Simulation summary

a-HfAlSiO$_x$ (Hf:Al:Si = 41:34:25) was studied in r²SCAN with HSE06's shift (remark: a learned potential made the glass), where its calculated Tauc bandgap E$_g$ equals 5.826 eV and its refractive index at 633 nm equals 1.829.
a-AlSiHfO$_x$ (Al:Si:Hf = 73:17:10) was studied in r²SCAN with HSE06's shift (remark: a learned potential made the glass), where its calculated Tauc bandgap E$_g$ equals 6.07 eV and its refractive index at 633 nm equals 1.692.
a-As–P–Se (13 at.% As, 9 at.% P and 78 at.% Se) was studied in r²SCAN with HSE06's shift (remark: a learned potential made the glass; this method failed a lab check: Tauc gap, between like materials), where its calculated Tauc bandgap E$_g$ equals 1.501 eV.
Within r²SCAN with HSE06's shift, a-HfZrTaO$_x$ (Hf:Zr:Ta = 40:35:25) (remark: a learned potential made the glass) is found to have a calculated Tauc bandgap E$_g$ of 4.950 eV and a refractive index at 633 nm of 2.156.
Within r²SCAN with HSE06's shift, a-Sb–Te–Se (56 at.% Sb, 29 at.% Te and 15 at.% Se) (remark: a learned potential made the glass; this method failed a lab check: Tauc gap, between like materials) is found to have a calculated Tauc bandgap E$_g$ of 0.533 eV.
a-Ge–Te–Se (33 at.% Ge, 10 at.% Te and 57 at.% Se) was studied in r²SCAN with HSE06's shift (remark: a learned potential made the glass; this method failed a lab check: Tauc gap, between like materials), where its calculated Tauc bandgap E$_g$ equals 1.271 eV.
amorphous Si55Y36Ca9 oxide was studied in r²SCAN with HSE06's shift (remark: a learned potential made the glass), where its calculated Tauc bandgap E$_g$ equals 6.42 eV and its refractive index at 633 nm equals 1.702.
Within r²SCAN with HSE06's shift, a-SiAlBTiO$_x$ (Si:Al:B:Ti = 62:15:14:9) (remark: a learned potential made the glass) is found to have a calculated Tauc bandgap E$_g$ of 4.774 eV and a refractive index at 633 nm of 1.532.
amorphous Zr41Ti25La23Sr11 oxide was studied in r²SCAN with HSE06's shift (remark: a learned potential made the glass), where its calculated Tauc bandgap E$_g$ equals 4.631 eV and its refractive index at 633 nm equals 2.103.
Within r²SCAN with HSE06's shift, a-TaBaO$_x$ (Ta:Ba = 60:40) (remark: a learned potential made the glass) is found to have a calculated Tauc bandgap E$_g$ of 5.086 eV and a refractive index at 633 nm of 1.919.
a-GeTeSe (atomic ratio Ge:Te:Se = 40:20:40) was studied in r²SCAN with HSE06's shift (remark: a learned potential made the glass; this method failed a lab check: Tauc gap, between like materials), where its calculated Tauc bandgap E$_g$ equals 0.811 eV.
a-Ge–Sb–Te (40 at.% Ge, 8 at.% Sb and 52 at.% Te) was studied in r²SCAN with HSE06's shift (remark: a learned potential made the glass; this method failed a lab check: Tauc gap, between like materials), where its calculated Tauc bandgap E$_g$ equals 0.388 eV.
Within r²SCAN with HSE06's shift, amorphous Sb60Se40 (remark: a learned potential made the glass; this method failed a lab check: Tauc gap, between like materials) is found to have a calculated Tauc bandgap E$_g$ of 0.397 eV.
Within r²SCAN with HSE06's shift, amorphous hafnium silicon germanium oxide (Si/(Hf+Si+Ge) = 0.13, Ge/(Hf+Si+Ge) = 0.12) (remark: a learned potential made the glass) is found to have a calculated Tauc bandgap E$_g$ of 5.531 eV and a refractive index at 633 nm of 1.961.
Within r²SCAN with HSE06's shift, a-AlMgZrO$_x$ (Al:Mg:Zr = 52:24:24) (remark: a learned potential made the glass) is found to have a calculated Tauc bandgap E$_g$ of 5.479 eV and a refractive index at 633 nm of 1.840.
Within r²SCAN with HSE06's shift, a-Ge–Sb–Te (40 at.% Ge, 9 at.% Sb and 51 at.% Te) (remark: a learned potential made the glass; this method failed a lab check: Tauc gap, between like materials) is found to have a calculated Tauc bandgap E$_g$ of 0.500 eV.